Task: estimate the r²SCAN with HSE06 band edges result for Br substituting for Se (Br(Se)) in ferroselite (iron diselenide) (optimal growth conditions for forming the defect).
Answer: formation energy at the VBM for charge state +1 1.40 eV, formation energy at the VBM for charge state 0 2.25 eV and formation energy at the VBM for charge state -1 3.57 eV

Q: What does r²SCAN with HSE06 band edges give for Al substituting for Zn (Al(Zn)) in zinkosite (zinc sulphate) (optimal growth conditions for forming the defect) (remark: further charges may be stable; By its imaginary polar vibration the perfect crystal would distort at 0 K, and these numbers are for the undistorted form)?
A: The formation energy at the VBM for charge state +1 is -2.40 eV.

Q: What does r²SCAN with HSE06 band edges give for interstitial H (H(i)) in Ca3MgO4 (space group Cmmm, no. 65) (optimal growth conditions for forming the defect)?
A: The formation energy at the VBM for charge state +1 is -1.47 eV and the formation energy at the VBM for charge state -1 is 5.99 eV.

Q: What does r²SCAN+rVV10 with HSE06 band edges give for S substituting for Se (S(Se)) in TeSe (space group P1, no. 1) (1a site (0.5, 0.23, 0.68), most favorable growth conditions for the defect)?
A: The formation energy at the VBM for charge state +2 is 0.49 eV, the formation energy at the VBM for charge state +1 is 0.69 eV and the formation energy at the VBM for charge state 0 is 0.14 eV.

Q: What does r²SCAN with HSE06 band edges give for a Se vacancy defect (Vac(Se)) in ordered AgGaSe0.5S1.5 (space group C2, no. 5) (optimal growth conditions for forming the defect)?
A: The formation energy at the VBM for charge state +2 is 0.42 eV, the formation energy at the VBM for charge state +1 is 1.94 eV, the formation energy at the VBM for charge state 0 is 1.81 eV, the formation energy at the VBM for charge state -1 is 3.28 eV and the formation energy at the VBM for charge state -2 is 5.19 eV.

Q: What does r²SCAN+rVV10 with HSE06 band edges give for Mg on Ga's site in zinc-blende GaSb (space group F-43m) (in the growth that favours it most)?
A: The formation energy at the VBM for charge state 0 is 0.78 eV and the formation energy at the VBM for charge state -1 is 0.80 eV.

Task: estimate the r²SCAN with HSE06 band edges result for N substituting for S (N(S)) in AgAlSeS (space group Cc, no. 9) (optimal growth conditions for forming the defect) (remark: further charges may be stable).
Answer: formation energy at the VBM for charge state 0 2.62 eV and formation energy at the VBM for charge state -1 3.32 eV

Task: estimate the r²SCAN with HSE06 band edges result for Sb substituting for Si (Sb(Si)) in MnAlSi (space group I4mm, no. 107) (optimal growth conditions for forming the defect) (remark: further charges may be stable).
Answer: formation energy at the VBM for charge state +1 1.46 eV, formation energy at the VBM for charge state 0 2.94 eV and formation energy at the VBM for charge state -1 5.74 eV

Q: What does r²SCAN with HSE06 band edges give for an As vacancy defect (Vac(As)) in Mg2AsN3 (space group Cmc21, no. 36) (chemical potential limit: equilibrium with host decomposition phases) (remark: further charges may be stable)?
A: The formation energy at the VBM for charge state -3 is 16.21 eV and the formation energy at the VBM for charge state -4 is 19.82 eV.

Task: estimate the r²SCAN with HSE06 band edges result for Si on Al's site in Al2GeO4F2 (space group Pnma) (in the growth that favours it most).
Answer: formation energy at the VBM for charge state +1 -2.37 eV and formation energy at the VBM for charge state -1 9.03 eV

Q: What does r²SCAN with HSE06 band edges give for Sn on In's site in cubic ZnIn2S4 (space group Fd-3m) (in the growth that favours it most) (remark: further charges may be stable)?
A: The formation energy at the VBM for charge state +1 is -1.35 eV and the formation energy at the VBM for charge state -1 is 2.93 eV.

Task: estimate the r²SCAN+rVV10 with HSE06 band edges result for a Se vacancy defect (Vac(Se)) in Cu2HgSiTe3Se (space group Cm, no. 8) (optimal growth conditions for forming the defect).
Answer: formation energy at the VBM for charge state 0 1.57 eV and formation energy at the VBM for charge state -2 2.83 eV